First-principles data

compound; method; remark; result; lab value
Pnma CaTiO3(001) on Pnma LaFeO3(100); r2SCAN+rVV10; -; "ideal work of separation (W_sep) 2.66 J m-2; minimum atom–atom distance between film and substrate 1.95 Å; interfacial dipole -0.291 eV"; -
Pm-3m YMg (111) on a P-3m1 SrMg₂N₂ (0001) substrate; r2SCAN+rVV10; this method failed a lab check: work of separation; ideal work of separation (W_sep) 1.60 J m-2; -
I4/mcm TlInSe₂ (100) on a F-43m ZnSe (111)A substrate; r2SCAN+rVV10; -; "ideal work of separation (W_sep) 0.680 J m-2; minimum atom–atom distance between film and substrate 2.41 Å; interfacial dipole 0.651 eV"; -
Fm-3m Au (110) on a Pmn2₁ Te₂SO₇ (010) substrate, fit 2; r2SCAN+rVV10; this method failed a lab check: work of separation; ideal work of separation (W_sep) 0.187 J m-2; -
P4/nmm ZrSiSe(001) on Fm-3m SrO(100); r2SCAN+rVV10; this method failed a lab check: work of separation; ideal work of separation (W_sep) 0.496 J m-2; -
I4/mcm Pt₃Ge (101) on a P-3m1 BaMg₂Sb₂ (0001) substrate; r2SCAN+rVV10; this method failed a lab check: work of separation; ideal work of separation (W_sep) 1.81 J m-2; -
I4/mcm CuAl₂ (211) on an Im-3m Ir₃Ge₇ (110) substrate; r2SCAN+rVV10; -; "ideal work of separation (W_sep) 2.83 J m-2; minimum atom–atom distance between film and substrate 2.42 Å; contact potential difference Φ(CuAl₂) − Φ(Ir₃Ge₇) -0.556 eV"; -
Fm-3m HgF₂ (100) on a P6₃/mmc MoSe₂ (0001) substrate, fit 2; r2SCAN+rVV10; -; "ideal work of separation (W_sep) 0.388 J m-2; minimum atom–atom distance between film and substrate 2.95 Å"; -
Pm-3n Nb₃Sn (110) on a C2/c Ta₂O₅ (100) substrate; r2SCAN+rVV10; this method failed a lab check: work of separation; ideal work of separation (W_sep) 2.83 J m-2; -
I4₁/amd HfSiO₄ (101) on an I-42m Ag₂ZnSnS₄ (103) substrate; r2SCAN+rVV10; -; "ideal work of separation (W_sep) 1.22 J m-2; minimum atom–atom distance between film and substrate 2.02 Å; interfacial dipole -0.869 eV"; -
P4₂/mnm SnO₂ (100) on a P-4m2 AlInP₂ (100) [zincblende (110)] substrate, fit 2; r2SCAN+rVV10; -; "ideal work of separation (W_sep) 1.70 J m-2; minimum atom–atom distance between film and substrate 1.70 Å; interfacial dipole 0.341 eV"; -
K (110)/TiN (110) interface; r2SCAN+rVV10; -; "separation work 1.02 J m-2; Wad (capped at 2γ_metal) 0.26 J m-2; wetting angle 0 degrees; separation between the metal and substrate slabs 2.45 Å"; -
P42/mnm MoO2(100) on P4/mcc TaTe4(100); r2SCAN+rVV10; -; "ideal work of separation (W_sep) 0.34 J m-2; minimum atom–atom distance between film and substrate 2.87 Å; contact potential difference Φ(MoO₂) − Φ(TaTe₄) 1.40 eV"; -
P-6m2 NbN (10-10) on a P6/mmm HfB₂ (11-20) substrate, fit 3; r2SCAN+rVV10; -; "ideal work of separation (W_sep) 2.77 J m-2; minimum atom–atom distance between film and substrate 1.55 Å; contact potential difference Φ(NbN) − Φ(HfB₂) 1.04 eV"; -
P6₃/mmc BN (0001) on a F-43m CuCl (110) substrate; r2SCAN+rVV10; -; "ideal work of separation (W_sep) 0.224 J m-2; minimum atom–atom distance between film and substrate 3.20 Å; interfacial dipole -0.102 eV"; -
F-43m AlAs(110) on I-42d ZnSnP2(110), fit 4; r2SCAN+rVV10; -; "ideal work of adhesion 1.09 J m-2; d_min across the interface 2.35 Å; interfacial dipole -0.10 eV"; -
I-4 ZnAl₂Se₄ (100) on an I4₁/amd BaCu₂O₂ (001) substrate; r2SCAN+rVV10; -; "ideal work of separation (W_sep) 0.39 J m-2; minimum atom–atom distance between film and substrate 2.34 Å; interfacial dipole 0.75 eV"; -
Pnma GeSe (100) on a F-43m GaN (110) substrate; r2SCAN+rVV10; -; "ideal work of separation (W_sep) 1.10 J m-2; minimum atom–atom distance between film and substrate 1.97 Å; interfacial dipole -0.355 eV"; -
P6₃/mmc Hf (0001) on a Pm-3m TaIr₃ (111) substrate; r2SCAN+rVV10; -; "ideal work of separation (W_sep) 5.38 J m-2; minimum atom–atom distance between film and substrate 2.60 Å; contact potential difference Φ(Hf) − Φ(TaIr₃) -0.80 eV"; -
R-3m CuInO2(01-12) on Pnnm FeAs2(010); r2SCAN+rVV10; -; "ideal work of separation (W_sep) 0.74 J m-2; minimum atom–atom distance between film and substrate 1.85 Å; interfacial dipole -0.77 eV"; -
Pbcn FeAl₃Si₂ (001) on a F-43m ZnTe (100) substrate; r2SCAN+rVV10; this method failed a lab check: work of separation; ideal work of separation (W_sep) 1.50 J m-2; -
Pm-3m NbIr₃ (100) on an I4/mmm Y₂BiO₂ (001) substrate; r2SCAN+rVV10; -; "ideal work of separation (W_sep) 3.92 J m-2; minimum atom–atom distance between film and substrate 2.76 Å; contact potential difference Φ(NbIr₃) − Φ(Y₂BiO₂) -0.242 eV"; -
Ag (001)/quartz-type SiO₂ (0001) interface; r2SCAN+rVV10; this method failed a lab check: a work of adhesion's change between two substrates; "separation work 0.32 J m-2; Wad (capped at 2γ_metal) 0.32 J m-2; wetting angle 139 degrees"; Ag on SiO2: work of adhesion 0.174 J/m² (1373 K, liquid metal, in He-5%H2, sessile drop)
C2/c Y₂GeO₅ (20-1) on a C2/m ZnV₂O₆ (10-1) substrate; r2SCAN+rVV10; -; "ideal work of separation (W_sep) 1.20 J m-2; minimum atom–atom distance between film and substrate 1.78 Å; interfacial dipole -0.91 eV"; -
Re (0001)/NbN (001) interface; r2SCAN+rVV10; -; "separation work 3.09 J m-2; Wad (capped at 2γ_metal) 3.09 J m-2; wetting angle 92 degrees; separation between the metal and substrate slabs 2.26 Å"; -
Al (001)/AlF₃ (11−20) interface; r2SCAN+rVV10; this method failed a lab check: a work of adhesion's change between two substrates; "separation work 0.170 J m-2; Wad (capped at 2γ_metal) 0.174 J m-2; wetting angle 149 degrees"; -
Fm-3m Ca(111) on P63/mmc Er(0001); r2SCAN+rVV10; -; "ideal work of separation (W_sep) 1.52 J m-2; minimum atom–atom distance between film and substrate 3.39 Å; contact potential difference Φ(Ca) − Φ(Er) -0.396 eV"; -
Cmcm ScGe (001) on a P3₁21 Te (10-10) substrate, fit 2; r2SCAN+rVV10; this method failed a lab check: work of separation; ideal work of separation (W_sep) 1.30 J m-2; -
In (101)/BeO (10−10) interface; r2SCAN+rVV10; this method failed a lab check: a work of adhesion's change between two substrates; "separation work 0.38 J m-2; Wad (capped at 2γ_metal) 0.38 J m-2"; -
Fm-3m Ni(110) on P63/mmc MnSb(10-10); r2SCAN+rVV10; -; "ideal work of separation (W_sep) 2.89 J m-2; minimum atom–atom distance between film and substrate 2.49 Å; contact potential difference Φ(Ni) − Φ(MnSb) -0.09 eV"; -
Os (0001)/N-terminated Ta₂N (0001) interface; r2SCAN+rVV10; -; "separation work 2.95 J m-2; Wad (capped at 2γ_metal) 2.95 J m-2; wetting angle 101 degrees; separation between the metal and substrate slabs 1.35 Å"; -
Pm-3m ScAl₃ (111) on a Fm-3m Au (111) substrate; r2SCAN+rVV10; -; "ideal work of separation (W_sep) 3.05 J m-2; minimum atom–atom distance between film and substrate 2.63 Å; contact potential difference Φ(ScAl₃) − Φ(Au) -0.812 eV"; -